Simulation summary

BrOPr (No. 129), oxygen-site vacancy (V_O)
functional: r2SCAN+rVV10 with HSE06 band edges
remark: further charges may be stable
zero phonon line (electron capture at charge +2): 2.93 eV
relaxation energy (electron capture at charge +2): 0.74 eV
mean phonon energy (electron capture at charge +2): 33 meV
lower bound on the Huang Rhys factor (electron capture at charge +2): 22.4
classical barrier to nonradiative capture (electron capture at charge +2): 1.60 eV
emission peak if radiative (electron capture at charge +2): 2.18 eV

BF₁₃Sn₅ (No. 14), fluorine self-interstitial (Fᵢ)
functional: r2SCAN+rVV10 with HSE06 band edges
zero phonon line (electron capture at charge 0): 3.56 eV
relaxation energy (electron capture at charge 0): 1.87 eV
emission peak if radiative (electron capture at charge 0): 1.69 eV
emission width at 300 K (electron capture at charge 0): 0.82 eV